Simulation summary

## RbDy2CuSe4 (space group Cmcm)
derived from DFT (r²SCAN) results
remark: 4f levels left out
r2SCAN mean-field band gap underlying one-shot GW: 1.11 eV